DFT results

Compound, Symmetry, Functional, Result
VAgMgO₄, I-4, PET-OMat-S (machine-learned potential), volume of the unit cell (14 atoms) 224.5 Å³
B₂AsN, P-4m2, PET-OMat-S (machine-learned potential), volume of the unit cell 38.96 Å³; number of atoms in the cell 4